Zr3S (zirconium sulfide) [Cmcm, orthorhombic], wavelength: 633, thickness: 10 by PBEsol, for the best-conducting or the mean polarisation (remark: above a zero of ε1 at 0.81 eV that is too damped to count) -> ħω_p of the lowest plasmon (most conductive polarisation or polarisation average) 18.61 eV
RuS2 (ruthenium sulfide) [Pnnm, orthorhombic] by r²SCAN -> electron DOS effective mass 0.58 mₑ, effective conduction band density of states (300 K) 1.1e+19 per cm³, energy separation to the next conduction band 1.23 eV, mh 0.88 mₑ, valence-band density-of-states effective mass 6.0 mₑ, effective density of states in the valence band at 300 K 3.7e+20 per cm³
Ca-Mg-In compound CaMgIn2 [Fm-3m, cubic] by SevenNet-0 (machine-learned potential) -> lowest zone-centre optic mode frequency (negative when imaginary) 61.09 cm-1
Gd2W2O9 (gadolinium tungsten oxide) [P-1, triclinic] by r²SCAN -> Weiss temperature -0.69 K
NbSe2Br2 [P-1, triclinic] by r²SCAN+rVV10 -> G 15.9 GPa, elastic modulus 39.9 GPa, ν 0.26, mass density 5.23 g/cm³, bulk modulus 22.4 GPa, universal anisotropy 4.1
ordered inverse spinel Mg2MnO4 by r²SCAN+U shifted to the HSE06 gap -> n⊥c (λ = 589 nm) 2.11, n (E ∥ c, λ = 589 nm) 2.08
Ti3PtN (titanium platinum nitride) [R-3c, rhombohedral] by r²SCAN -> Ti 3d orbital occupancy per atom 2.7, EF-referenced center of mass of the occupied Ti 3d partial DOS -2.49 eV, Pt 5d orbital occupancy per atom 8.8, EF-referenced center of mass of the occupied Pt 5d partial DOS -4.08 eV, N 2p orbital occupancy per atom 4.2, EF-referenced center of mass of the occupied N 2p partial DOS -5.56 eV
Na6CdSn2 [C2/m], -2% biaxial strain in the (100) plane by PBEsol -> DOS within ~0.2 eV of EF 0.165 states/eV per atom, ΔE vs. the undeformed cell 3.316 meV per atom, avg. in-plane stress (+ = tension) -0.773 GPa
AgCu2Br4 (silver copper bromide) [I-4, tetragonal] by r²SCAN -> cell volume per atom 27 Å³ per atom
LiCa2PaTe4 [P2/m] by r²SCAN+rVV10 -> first-neighbor distance r(Li–Te) 3.08 angstrom, first-neighbor distance r(Pa–Te) 3.11 angstrom, first-neighbor distance r(Ca–Te) 3.13 angstrom
Sr-Mg-Zn compound Sr2Mg15Zn2 [R-3m, rhombohedral] by r²SCAN -> cell volume per atom 25 Å³ per atom
CsCuBrCl [Cmcm] by r²SCAN+rVV10 -> CBM effective mass 0.35 mₑ